DFT results

compound  space group  system  theory  remark  workfunction [eV]  observed
hexagonal Ni2La2SbAs (0001) surface  P-6m2  NiSb termination above La  r²SCAN  -  5.10  -
Y2Sc3Rh2  C2/c  (20-1) surface  r²SCAN  -  3.46  -
tetragonal CuRu4Zr5 (110) surface  P4/mmm  9.1 Å thick  GGA-PBEsol  -  4.23  -
cubic Al20V2U (111) surface  Fd-3m  3 Al termination above 3 Al and 6 Al  r²SCAN  -  4.45  -
monoclinic Sc6AsSe5 (131) surface  C2/m  -  r²SCAN  -  3.07  -
Ti3Ni  Cmcm  (001) surface, 4.1 Å film  LDA  -  3.86  -
cubic AuPt4Ca (100) surface  F-43m  2 Pt termination above Ca  r²SCAN  -  4.84  -
rhombohedral Mo2O3 (10-17) surface  R-3c  -  r²SCAN  -  4.85  -
tetragonal Cu2AgAsTe4 (102) surface  I-42m  -  r²SCAN  -  5.24  -
tetragonal Zr3Si (211) surface  P42/n  -  r²SCAN  -  3.97  -
tetragonal Fe2B (101) surface  -  -  r²SCAN  -  4.13  Fe2B (I4/mcm): work function = 3.3 eV
orthorhombic GaV5C2 (010) surface  Immm  -  r²SCAN  -  3.62  -
tetragonal W7Ta (113) surface  P4/mmm  -  r²SCAN  -  4.47  -
orthorhombic Pt3Nb2 (001) surface  Immm  14.2 Å thick  HSE  -  5.35  -
tetragonal Al4Cu5 (110) surface  I4/mmm  5.6 Å thick  r²SCAN  doubtful: the k-mesh, or the interpolation on it, may be too coarse  4.37  -
orthorhombic Nb3SiTe6 (010) surface  Pnma  3 Te termination above Nb3Si  r2SCAN+rVV10  -  4.97  -
Ni2ScB2C  -  (100)-oriented film, approximately 8 Å thick, indexed in the unit cell of the ordered structure  WC  -  4.44  -
orthorhombic Al2Ti (001) surface  Immm  -  r²SCAN  -  3.76  -
Co2Si  Pnma  (001) surface, ending in Co over Si  r²SCAN  -  4.61  -
tetragonal Pt5Co3Fe2 (110) surface  P4/mmm  3.8 Å thick  r²SCAN  -  5.09  -
PaZnGa  P63/mmc  (11-20) surface  r²SCAN  -  3.76  -
hexagonal Sn3Ti5 (10-12) surface  P63/mcm  -  r²SCAN  -  4.28  -
Ni3Os2Al6  Immm  (011) surface, no spin  r²SCAN  -  3.97  -
tetragonal Ni4LaGe2 (101) surface  I4/mcm  7.8 Å thick  GGA-PBEsol  -  3.81  -
CrRu3  Imm2  (100) surface, 8.0 Å film  HISS  -  4.32  -
rhombohedral NiFeTi2Sb2 (0001) surface  R3m  Sb termination above Ni  r²SCAN  -  5.00  -
hexagonal Co2Pr2I (0001) surface  P63/mmc  -  r²SCAN  -  3.67  -
tetragonal Al4NiFe3 (001) surface  P4/mmm  Ni termination above Al  r²SCAN  -  4.58  -
LuScO2  R-3m  (11-20) surface, 6.9 Å film  MS-B86bl  -  2.39  -
rhombohedral Cu7Y2 (10-11) surface  R-3m  -  r²SCAN  -  3.21  -
orthorhombic Sc3P (010) surface  Pnma  12.4 Å thick  HSE  -  3.22  -
tetragonal BiSr3S4 (100) surface  I4/mmm  12.0 Å thick  r2SCAN+SOC  -  3.40  -